- Pt2Au3Zn4 (#12): r2SCAN meta-GGA bare conduction-electron plasma energy Ep 7.00 eV, smallest eigenvalue of the unscreened plasma frequency tensor 6.14 eV, −ε1/ε2 at 633 nm 0.92, total solar absorptance of an opaque surface 29 %, luminous transmittance T_lum for a 10 nm thin film 36 %, width of the hyperbolic region 0.00 eV
- CrAl4 (#87): r2SCAN meta-GGA bare conduction-electron plasma energy Ep 4.00 eV, smallest eigenvalue of the unscreened plasma frequency tensor 3.87 eV, lowest bulk plasmon energy 16.85 eV, −ε1/ε2 at 633 nm 0.13, total solar absorptance of an opaque surface 34 %, luminous transmittance T_lum for a 10 nm thin film 15 %
- Ca2Mg3Cu2Ga (#8): r2SCAN meta-GGA bare conduction-electron plasma energy Ep 4.03 eV, smallest eigenvalue of the unscreened plasma frequency tensor 3.45 eV, lowest bulk plasmon energy 11.28 eV, −ε1/ε2 at 633 nm 0.93, total solar absorptance of an opaque surface 30 %, luminous transmittance T_lum for a 10 nm thin film 31 %
- ScPdAgZn (#216): r2SCAN meta-GGA bare conduction-electron plasma energy Ep 6.04 eV, lowest bulk plasmon energy 2.13 eV, width of the transparency window above the plasmon 0.00 eV, −ε1/ε2 at 633 nm 1.5, total solar absorptance of an opaque surface 33 %, luminous transmittance T_lum for a 10 nm thin film 56 %
- HfZr8 (I4/mmm): r2SCAN meta-GGA bare conduction-electron plasma energy Ep 5.59 eV, smallest eigenvalue of the unscreened plasma frequency tensor 5.52 eV, lowest bulk plasmon energy 8.10 eV, −ε1/ε2 at 633 nm 0.29, total solar absorptance of an opaque surface 36 %, luminous transmittance T_lum for a 10 nm thin film 26 %
- La3Ir2Cu3 (#63): r2SCAN meta-GGA bare conduction-electron plasma energy Ep 1.97 eV, smallest eigenvalue of the unscreened plasma frequency tensor 1.79 eV, lowest bulk plasmon energy 11.73 eV, total solar absorptance of an opaque surface 45 %, luminous transmittance T_lum for a 10 nm thin film 22 %, width of the hyperbolic region 0.00 eV
- BaIr2P2 (#15): r2SCAN meta-GGA bare conduction-electron plasma energy Ep 2.37 eV, smallest eigenvalue of the unscreened plasma frequency tensor 1.96 eV, lowest bulk plasmon energy 15.21 eV, total solar absorptance of an opaque surface 54 %, luminous transmittance T_lum for a 10 nm thin film 34 %, width of the hyperbolic region 0.00 eV
- Hf2As (#62): r2SCAN meta-GGA bare conduction-electron plasma energy Ep 3.21 eV, smallest eigenvalue of the unscreened plasma frequency tensor 2.19 eV, lowest bulk plasmon energy 19.17 eV, total solar absorptance of an opaque surface 47 %, luminous transmittance T_lum for a 10 nm thin film 24 %, width of the hyperbolic region 0.00 eV
- SrZnSi (#194): r2SCAN meta-GGA bare conduction-electron plasma energy Ep 1.77 eV, smallest eigenvalue of the unscreened plasma frequency tensor 0.95 eV, lowest bulk plasmon energy 12.08 eV, total solar absorptance of an opaque surface 56 %, luminous transmittance T_lum for a 10 nm thin film 26 %, width of the hyperbolic region 0.00 eV
- Ca2CuIrN2 (#47): r2SCAN meta-GGA bare conduction-electron plasma energy Ep 4.32 eV, smallest eigenvalue of the unscreened plasma frequency tensor 0.39 eV, lowest bulk plasmon energy 9.00 eV, total solar absorptance of an opaque surface 52 %, width of the hyperbolic region 1.98 eV
- CoIr2Ge4 (#12): r2SCAN meta-GGA bare conduction-electron plasma energy Ep 4.16 eV, smallest eigenvalue of the unscreened plasma frequency tensor 2.74 eV, lowest bulk plasmon energy 20.06 eV, total solar absorptance of an opaque surface 51 %, luminous transmittance T_lum for a 10 nm thin film 26 %, width of the hyperbolic region 0.00 eV
- LaTi2Rh2 (#139): r2SCAN meta-GGA bare conduction-electron plasma energy Ep 3.28 eV, smallest eigenvalue of the unscreened plasma frequency tensor 2.56 eV, lowest bulk plasmon energy 11.07 eV, total solar absorptance of an opaque surface 45 %, luminous transmittance T_lum for a 10 nm thin film 24 %, width of the hyperbolic region 0.00 eV
- Ca12Ag6Ga (#204): r2SCAN meta-GGA bare conduction-electron plasma energy Ep 2.26 eV, lowest bulk plasmon energy 9.37 eV, −ε1/ε2 at 633 nm 0.78, total solar absorptance of an opaque surface 33 %, luminous transmittance T_lum for a 10 nm thin film 42 %, avg. Im ε_inter for λ from 800 to 2500 nm 39
- ScZrPdIn (#99): r2SCAN meta-GGA bare conduction-electron plasma energy Ep 3.99 eV, smallest eigenvalue of the unscreened plasma frequency tensor 3.91 eV, lowest bulk plasmon energy 12.49 eV, total solar absorptance of an opaque surface 45 %, luminous transmittance T_lum for a 10 nm thin film 27 %, width of the hyperbolic region 0.00 eV
- MoFe2Rh5 (#139): r2SCAN meta-GGA bare conduction-electron plasma energy Ep 3.55 eV, smallest eigenvalue of the unscreened plasma frequency tensor 2.15 eV, lowest bulk plasmon energy 9.21 eV, −ε1/ε2 at 633 nm 0.24, total solar absorptance of an opaque surface 28 %, luminous transmittance T_lum for a 10 nm thin film 7 %
- CaRhAsF (P4/nmm): r2SCAN meta-GGA bare conduction-electron plasma energy Ep 3.26 eV, smallest eigenvalue of the unscreened plasma frequency tensor 0.25 eV, lowest bulk plasmon energy 12.23 eV, total solar absorptance of an opaque surface 63 %, luminous transmittance T_lum for a 10 nm thin film 44 %, width of the hyperbolic region 0.52 eV
- La3Zn2Ge (#164): r2SCAN meta-GGA bare conduction-electron plasma energy Ep 3.04 eV, smallest eigenvalue of the unscreened plasma frequency tensor 2.98 eV, lowest bulk plasmon energy 12.26 eV, −ε1/ε2 at 633 nm 0.27, total solar absorptance of an opaque surface 42 %, luminous transmittance T_lum for a 10 nm thin film 25 %
- CeCoGa (C2/m): r2SCAN meta-GGA bare conduction-electron plasma energy Ep 1.88 eV, smallest eigenvalue of the unscreened plasma frequency tensor 1.74 eV, lowest bulk plasmon energy 14.87 eV, total solar absorptance of an opaque surface 48 %, luminous transmittance T_lum for a 10 nm thin film 21 %, width of the hyperbolic region 0.00 eV
- Zr3NiGe3 (#12): r2SCAN meta-GGA bare conduction-electron plasma energy Ep 2.24 eV, smallest eigenvalue of the unscreened plasma frequency tensor 2.01 eV, lowest bulk plasmon energy 17.69 eV, total solar absorptance of an opaque surface 47 %, luminous transmittance T_lum for a 10 nm thin film 26 %, width of the hyperbolic region 0.00 eV
- Ca3Si4 (#71): r2SCAN meta-GGA bare conduction-electron plasma energy Ep 3.53 eV, smallest eigenvalue of the unscreened plasma frequency tensor 2.76 eV, lowest bulk plasmon energy 13.62 eV, total solar absorptance of an opaque surface 56 %, luminous transmittance T_lum for a 10 nm thin film 55 %, width of the hyperbolic region 0.00 eV
- La21Mn8C12Sb7 (#225): r2SCAN meta-GGA bare conduction-electron plasma energy Ep 1.11 eV, lowest bulk plasmon energy 12.67 eV, total solar absorptance of an opaque surface 57 %, luminous transmittance T_lum for a 10 nm thin film 36 %, avg. Im ε_inter for λ from 800 to 2500 nm 20
- Ba2PdZnAl6 (#166): r2SCAN meta-GGA bare conduction-electron plasma energy Ep 3.66 eV, smallest eigenvalue of the unscreened plasma frequency tensor 3.35 eV, lowest bulk plasmon energy 11.34 eV, total solar absorptance of an opaque surface 42 %, luminous transmittance T_lum for a 10 nm thin film 17 %, width of the hyperbolic region 0.00 eV
- ZrAgB (P-3m1): r2SCAN meta-GGA bare conduction-electron plasma energy Ep 2.77 eV, smallest eigenvalue of the unscreened plasma frequency tensor 2.07 eV, lowest bulk plasmon energy 15.83 eV, −ε1/ε2 at 633 nm 0.52, total solar absorptance of an opaque surface 41 %, luminous transmittance T_lum for a 10 nm thin film 34 %
- Ba2PtIn7 (#115): r2SCAN meta-GGA bare conduction-electron plasma energy Ep 4.25 eV, smallest eigenvalue of the unscreened plasma frequency tensor 2.92 eV, lowest bulk plasmon energy 10.59 eV, −ε1/ε2 at 633 nm 0.30, total solar absorptance of an opaque surface 38 %, luminous transmittance T_lum for a 10 nm thin film 24 %
- AcThPt2 (#166): r2SCAN meta-GGA bare conduction-electron plasma energy Ep 4.91 eV, lowest bulk plasmon energy 2.87 eV, width of the transparency window above the plasmon 0.00 eV, −ε1/ε2 at 633 nm 0.13, total solar absorptance of an opaque surface 39 %, luminous transmittance T_lum for a 10 nm thin film 17 %
- SrCa5Bi6 (P2/m): r2SCAN+rVV10 bare conduction-electron plasma energy Ep 3.87 eV, smallest eigenvalue of the unscreened plasma frequency tensor 2.41 eV, lowest bulk plasmon energy 13.09 eV, −ε1/ε2 at 633 nm 0.17, total solar absorptance of an opaque surface 47 %, luminous transmittance T_lum for a 10 nm thin film 48 %
- NiIr4ZnGa2 (#123): r2SCAN meta-GGA bare conduction-electron plasma energy Ep 5.09 eV, smallest eigenvalue of the unscreened plasma frequency tensor 4.85 eV, lowest bulk plasmon energy 20.32 eV, total solar absorptance of an opaque surface 43 %, luminous transmittance T_lum for a 10 nm thin film 21 %, width of the hyperbolic region 0.00 eV
- Mg2TiGa (P4/mmm): r2SCAN meta-GGA bare conduction-electron plasma energy Ep 2.50 eV, smallest eigenvalue of the unscreened plasma frequency tensor 1.54 eV, lowest bulk plasmon energy 13.95 eV, total solar absorptance of an opaque surface 45 %, luminous transmittance T_lum for a 10 nm thin film 19 %, width of the hyperbolic region 0.00 eV
- CaAg4ZnGa2 (R-3m): r2SCAN meta-GGA bare conduction-electron plasma energy Ep 6.34 eV, smallest eigenvalue of the unscreened plasma frequency tensor 5.01 eV, lowest bulk plasmon energy 11.14 eV, −ε1/ε2 at 633 nm 0.97, total solar absorptance of an opaque surface 26 %, luminous transmittance T_lum for a 10 nm thin film 30 %
- Ca3Ag2AuIn3 (#189): r2SCAN meta-GGA bare conduction-electron plasma energy Ep 4.43 eV, smallest eigenvalue of the unscreened plasma frequency tensor 3.95 eV, lowest bulk plasmon energy 10.66 eV, −ε1/ε2 at 633 nm 0.53, total solar absorptance of an opaque surface 33 %, luminous transmittance T_lum for a 10 nm thin film 31 %
- 1T-VSe2 (P-3m1): r2SCAN+rVV10 bare conduction-electron plasma energy Ep 1.60 eV, smallest eigenvalue of the unscreened plasma frequency tensor 0.43 eV, lowest bulk plasmon energy 6.99 eV, total solar absorptance of an opaque surface 57 %, luminous transmittance T_lum for a 10 nm thin film 38 %, width of the hyperbolic region 0.00 eV
- La2Cu4AgAl3 (#115): r2SCAN meta-GGA bare conduction-electron plasma energy Ep 4.13 eV, smallest eigenvalue of the unscreened plasma frequency tensor 3.34 eV, lowest bulk plasmon energy 12.47 eV, −ε1/ε2 at 633 nm 0.52, total solar absorptance of an opaque surface 35 %, luminous transmittance T_lum for a 10 nm thin film 35 %